LaPt2Ge (space group Cmcm, orthorhombic) by DFT (PBEsol) => DOS within ~0.2 eV of E_F 0.712 states/eV per atom
MgZnSeS (space group P3m1, trigonal), F_Se center, under the most favorable growth conditions for the defect by r2SCAN with HSE06 band edges (remark: further charges may be stable) => midgap formation energy 0.22 eV